At the SevenNet-l3i5 (machine-learned potential) level, Pt4Zn3Al (space group I4/mmm) shows a conventional cell volume (Z = 2) of 234.4 Å³ and a volume per atom of 14.65 Å³. According to DFT (r2SCAN), monoclinic Ba2Cd(CN)6 (space group C2, no. 5) has a conventional cell volume (30 atoms) of 636.6 Å³. At the DFT-PBE level, hexagonal lithium cobalt oxide Li8CoO6 (space group P63cm, no. 185) shows a conventional cell volume of 287.5 Å³ and a number of formula units Z of 2. At the PET-OMat-S+D3(BJ) (machine-learned potential) level, cuprite-type Ag2O shows a conventional cell volume (6 atoms) of 107.4 Å³. At the DFT (r2SCAN) level, Cs4Rb2PAs (space group P-6m2) shows a conventional cell volume of 361.8 Å³, a number of formula units Z of 1 and a volume per atom of 45.23 Å³. According to r²SCAN+D4, monoclinic ZnSCl (space group P21/m, no. 11) has a conventional cell volume (Z = 2) of 112.7 Å³ and a volume per atom of 18.78 Å³. According to r²SCAN0, M'-type DyTaO4 has a conventional cell volume (Z = 2) of 144.6 Å³. According to r²SCAN+rVV10, W2MoZn3Al6 (space group P21/m) has a conventional cell volume (24 atoms) of 347.0 Å³. At the DFT (r2SCAN) level, orthorhombic strontium palladium arsenide SrPd5As3 (space group Cmcm, no. 63) shows a conventional cell volume of 666.7 Å³, a number of formula units Z of 4 and a volume per atom of 18.52 Å³. According to r²SCAN+SOC, tetragonal lanthanum copper aluminum silicide LaCuAlSi2 (space group I-4m2, no. 119) has a conventional cell volume of 181.3 Å³, a number of formula units Z of 2 and a volume per atom of 18.13 Å³. At the rVV10 level, orthorhombic PbH3BrClF (space group Pnma, no. 62) shows a conventional cell volume (28 atoms) of 567.5 Å³. According to DFT-PBE, InAlF4 (space group F-43m) has a conventional cell volume of 1011 Å³ and a number of formula units Z of 4. According to DFT (r2SCAN), tetragonal Hf2Ta2Cu2Ge2Si4SeS (space group P4/nmm, no. 129) has a conventional cell volume (28 atoms) of 443.0 Å³ and a volume per atom of 15.82 Å³. At the PET-MAD-S 1.6 (machine-learned potential) level, Sn3Ge3N8 (space group C2) shows a conventional cell volume of 365.9 Å³ and a number of formula units Z of 2. At the DFT (LDA) level, tetragonal lanthanum phosphide La2P (space group I4/mmm, no. 139) shows a conventional cell volume (Z = 4) of 314.6 Å³. At the DFT (LDA) level, tetragonal ordered Mg0.5Cd0.5Sc (space group P4/mmm, no. 123) shows a conventional cell volume of 83.16 Å³, a number of atoms in the cell of 4 and a volume per atom of 20.79 Å³.